SrCaIrSi (space group R3m); r2SCAN+rVV10; unsigned quadrupole coupling constant (QCC) of Ca 0.195 MHz; highest nuclear quadrupole resonance frequency of calcium 0.042 MHz; silicon electric field gradient (V_zz) 5.05 ×10²¹ V/m²; EFG asymmetry (Si) 0.00